Simulation summary

crystal, space group, theory, result
Cr2O6ScY, #146, r2SCAN+U and HSE06, electronic contribution to the dielectric constant 4.59; ionic dielectric constant 9.60; RI 2.14; optical birefringence 0.043; below-gap reflectance 0.132; electronic polarizability α_e 14.2 Å³ per formula unit
CuLuSn, #186, r2SCAN meta-GGA, average Bader volume of Lu 15.6 Å³; average Bader volume of Cu 17.8 Å³; average Bader volume of Sn 27.8 Å³
Ga2PtSc8, #12, r2SCAN meta-GGA, width of the hyperbolic frequency range 0.00 eV; average interband dielectric loss factor ε″ over the 800–2500 nm band 37
MoO4Tl2, #5, r2SCAN meta-GGA, formation energy from the elements -1.68 eV atom⁻¹
Al2B2Ru3, #65, r2SCAN meta-GGA, reflectance trough wavelength 410 nm; reflectance at the dip minimum 38 %
BiNi2O6Sm, #146, r2SCAN+U, conduction-band effective mass parallel to the ab plane 0.50 m_0; electron mass parallel to the c-axis 0.63 m_0
Ir6TiW, #187, r2SCAN meta-GGA, bulk resistivity times mean free path along the axis where the product is largest 16.0 ×10⁻¹⁶ Ω m²
AcCs3Np2Te6, #12, r2SCAN+rVV10 shifted to the HSE06 gap, n(0) 2.38; electronic contribution to the dielectric constant 5.68; refractive index at 589 nm 2.78; long-wavelength birefringence 0.193; optical anisotropy Δn (589 nm) 0.634; direct-transition absorption onset at α = 1 × 10⁴ cm⁻¹ 2.09 eV
C4H14Li2O12P4, #15, r2SCAN+rVV10 shifted to the HSE06 gap, RI at 589 nm (along b) 1.56; refractive index at 589 nm normal to the ab plane 1.57; refractive index n along [100] at λ = 589 nm 1.61
I8TeTl2, #12, r2SCAN+rVV10, average Tl Bader charge 0.62 e; average Te Bader charge 0.91 e; average I Bader charge -0.27 e
CoPtCl6, C2/c, r2SCAN+U+rVV10, largest sphere-integrated spin magnetic moment 2.67 Bohr magnetons
MgPd9Sb2, #123, r2SCAN meta-GGA, CIE 1976 lightness 84; a* (CIELAB colour) 0.00; yellowness (b*) -1; chroma (C*_ab) 1